DFT results

At the DFT (LDA) level, KTaO3 (Pm-3m) shows a unit-cell volume (5 atoms) of 61.46 Å³.